Simulation summary

- Ti5Mn4Ir (space group P4/mmm): r²SCAN energy above the convex hull 16 meV/atom, cohesive energy of the solid 4.68 eV/atom, DOS at E_F 0.67 per eV per atom, band value of the electronic specific heat coefficient 15.8 mJ/(mol K²), theoretical density 7.86 g/cm³, E_form (SOC) -0.335 eV/atom
- CaNi2Al10 (space group Cmcm): r²SCAN energy above the convex hull 32 meV/atom, cohesive energy of the solid 3.95 eV/atom, DOS at E_F 0.40 per eV per atom, band value of the electronic specific heat coefficient 12.2 mJ/(mol K²), theoretical density 3.48 g/cm³
- TaMoPt2 (space group Pmm2): r²SCAN energy above the convex hull 79 meV/atom, cohesive energy of the solid 6.77 eV/atom, DOS at E_F 0.41 per eV per atom, band value of the electronic specific heat coefficient 3.84 mJ/(mol K²), theoretical density 17.72 g/cm³, E_form (SOC) -0.531 eV/atom
- UIrSi (space group Pnma): r²SCAN energy above the convex hull 8 meV/atom, cohesive energy of the solid 6.60 eV/atom, DOS at E_F 0.45 per eV per atom, band value of the electronic specific heat coefficient 3.15 mJ/(mol K²), theoretical density 13.84 g/cm³, E_form (SOC) -0.895 eV/atom
- La5As4S (space group I4/mmm): r2SCAN+rVV10 energy above the convex hull 14 meV/atom, cohesive energy of the solid 5.62 eV/atom, DOS at E_F 0.22 per eV per atom, band value of the electronic specific heat coefficient 5.3 mJ/(mol K²), theoretical density 5.95 g/cm³
- Ce2SnS5 (space group Pbam): r²SCAN energy above the convex hull 0.0 meV/atom, cohesive energy of the solid 4.96 eV/atom, DOS at E_F 0.19 per eV per atom, band value of the electronic specific heat coefficient 3.52 mJ/(mol K²), theoretical density 5.22 g/cm³
- TbFeC2 (space group Amm2): r²SCAN energy above the convex hull 15 meV/atom, DOS at E_F 0.03 per eV per atom, band value of the electronic specific heat coefficient 0.32 mJ/(mol K²), theoretical density 7.92 g/cm³, total moment (4f moments not included) 0.00 μB per formula unit
- Rh12Si5 (space group I4/m): r²SCAN energy above the convex hull 59 meV/atom, cohesive energy of the solid 5.81 eV/atom, DOS at E_F 0.83 per eV per atom, band value of the electronic specific heat coefficient 33.1 mJ/(mol K²), theoretical density 9.92 g/cm³
- Ba4Ir (space group Fdd2): r²SCAN energy above the convex hull 8 meV/atom, cohesive energy of the solid 3.26 eV/atom, DOS at E_F 0.56 per eV per atom, band value of the electronic specific heat coefficient 6.65 mJ/(mol K²), theoretical density 4.76 g/cm³, E_form (SOC) -0.178 eV/atom
- Ca2Pt3CuAl4 (space group P-4m2): r²SCAN energy above the convex hull 16 meV/atom, cohesive energy of the solid 4.87 eV/atom, DOS at E_F 0.45 per eV per atom, band value of the electronic specific heat coefficient 10.7 mJ/(mol K²), theoretical density 7.51 g/cm³, E_form (SOC) -0.907 eV/atom
- Zr6MnRu5 (space group Immm): r²SCAN energy above the convex hull 31 meV/atom, cohesive energy of the solid 6.33 eV/atom, DOS at E_F 0.26 per eV per atom, band value of the electronic specific heat coefficient 7.4 mJ/(mol K²), theoretical density 8.95 g/cm³
- La2Ag3In (space group Fmmm): r²SCAN energy above the convex hull 42 meV/atom, cohesive energy of the solid 3.53 eV/atom, DOS at E_F 0.75 per eV per atom, band value of the electronic specific heat coefficient 10.56 mJ/(mol K²), theoretical density 7.85 g/cm³
- HfCrCo (space group Amm2): r²SCAN energy above the convex hull 197 meV/atom, cohesive energy of the solid 4.94 eV/atom, DOS at E_F 0.88 per eV per atom, band value of the electronic specific heat coefficient 6.24 mJ/(mol K²), theoretical density 10.99 g/cm³, E_form (SOC) -0.083 eV/atom
- Sr2NiO4 (space group Fd-3m): r²SCAN energy above the convex hull 452 meV/atom, cohesive energy of the solid 4.59 eV/atom, DOS at E_F 0.46 per eV per atom, band value of the electronic specific heat coefficient 7.63 mJ/(mol K²), theoretical density 4.64 g/cm³
- AgScTe3 (space group P21/m): r2SCAN+rVV10 energy above the convex hull 101 meV/atom, cohesive energy of the solid 3.62 eV/atom, DOS at E_F 0.08 per eV per atom, band value of the electronic specific heat coefficient 1.00 mJ/(mol K²), theoretical density 6.14 g/cm³, E_form (SOC) -0.636 eV/atom
- Mn2CoRu (space group P4/mmm): r²SCAN energy above the convex hull 34 meV/atom, cohesive energy of the solid 4.51 eV/atom, DOS at E_F 0.58 per eV per atom, band value of the electronic specific heat coefficient 5.48 mJ/(mol K²), theoretical density 8.94 g/cm³